First-principles data

tetragonal LaCuOSe (P4/nmm), Se on the O site (SeO), Δμ at the growth limit of lowest defect ΔH_f by r2SCAN with HSE06 band edges -> formation energy with Fermi level at valence band top (charge 0) 3.06 eV
monoclinic BaIn2O4 (P21/m), substitutional K impurity at the Ba site (KBa), Δμ at the growth limit of lowest defect ΔH_f by r2SCAN with HSE06 band edges (remark: further charges may be stable) -> formation energy with Fermi level at valence band top (charge +1) 2.36 eV, formation energy with Fermi level at valence band top (charge 0) 1.67 eV, formation energy with Fermi level at valence band top (charge -1) 2.45 eV
orthorhombic ZrSnS3 (Pnma), Zr vacancy defect (VZr), Δμ at the growth limit of lowest defect ΔH_f by r2SCAN+rVV10 with HSE06 band edges (remark: further charges may be stable) -> formation energy with Fermi level at valence band top (charge +2) 2.56 eV, formation energy with Fermi level at valence band top (charge +1) 3.05 eV, formation energy with Fermi level at valence band top (charge 0) 2.92 eV, formation energy with Fermi level at valence band top (charge -1) 4.11 eV, formation energy with Fermi level at valence band top (charge -2) 4.11 eV, formation energy with Fermi level at valence band top (charge -4) 5.91 eV
luzonite Ga0.75Al0.25As (P-43m), As vacancy defect (VAs), Δμ at the growth limit of lowest defect ΔH_f by r2SCAN with HSE06 band edges -> formation energy with Fermi level at valence band top (charge +3) 2.06 eV, formation energy with Fermi level at valence band top (charge +2) 2.26 eV, formation energy with Fermi level at valence band top (charge +1) 2.23 eV, formation energy with Fermi level at valence band top (charge 0) 3.02 eV, formation energy with Fermi level at valence band top (charge -1) 3.84 eV, formation energy with Fermi level at valence band top (charge -2) 5.32 eV
orthorhombic Cs2RbInP2 (Ibam), substitutional O impurity at the P site (OP), Δμ at the growth limit of lowest defect ΔH_f by r2SCAN+rVV10 with HSE06 band edges (remark: further charges may be stable) -> formation energy with Fermi level at valence band top (charge +1) 0.79 eV, formation energy with Fermi level at valence band top (charge -1) 3.56 eV, formation energy with Fermi level at valence band top (charge -2) 5.76 eV
alpha-CuGaO2, O vacancy defect (VO), Δμ at the growth limit of lowest defect ΔH_f by r2SCAN with HSE06 band edges (remark: further charges may be stable) -> formation energy with Fermi level at valence band top (charge +2) 2.20 eV, formation energy with Fermi level at valence band top (charge +1) 2.60 eV, formation energy with Fermi level at valence band top (charge 0) 3.30 eV
orthorhombic Ca5Al2Sb6 (Pbam), Sb vacancy defect (VSb), Wyckoff position 4h (0.02, 0.4, 0.5), at the chemical potential limit most favourable to the defect by r2SCAN+rVV10 with HSE06 band edges -> formation energy with Fermi level at valence band top (charge +1) 0.79 eV, formation energy with Fermi level at valence band top (charge 0) 1.08 eV, formation energy with Fermi level at valence band top (charge -1) 1.56 eV